Sr6Mg3ZnCu2 intermetallic (Cmmm)
functional: r2SCAN
volume of the unit cell: 762.2 Å³
number of formula units Z: 2

TiSn2S5Se (Cm)
functional: r2SCAN+D3(BJ)
cell volume V (18 atoms): 403.7 Å³

Pb2Ge2STe3 (R3m)
functional: r2SCAN
volume of the conventional unit cell (hexagonal axes): 712.4 Å³
number of formula units Z: 3

SbNbF8 (C2/m)
functional: PBE+D3(BJ)
volume of the unit cell: 299.2 Å³
number of atoms in the cell: 20

Ru2RhAl3 intermetallic (P4/mmm)
functional: AM05
unit cell volume (Z = 1): 79.19 Å³

ZrSe2Cl2 (C2/m)
functional: rVV10
cell volume: 504.4 Å³
number of atoms in the cell: 20

ordered Si0.5Sn0.5 (P63mc)
functional: optB88-vdW
volume of the unit cell: 114.3 Å³
number of atoms in the cell: 4

SnGeSi4 (P-1)
functional: GFN1-xTB (tight binding)
unit cell volume: 284.6 Å³
number of formula units Z: 2